Calculated properties

Within r²SCAN, interstitial C in Hf2GeN (P63/mmc) is found to have an E<sub>b</sub> of one added C atom of -0.93 eV, an excess volume of the cell with one added C atom over the pristine cell of 8.1 Å³ and a change in total magnetic moment of the cell on adding one C atom of 0.00 Bohr magnetons.